First-principles data

As measured, AgInTe2 (I-42d) has a smallest direct gap of 1.12 eV (300 K, absorption). Within QSGW, chalcopyrite AgInTe2 is found to have a smallest direct gap from quasiparticle self-consistent GW of 1.33 eV.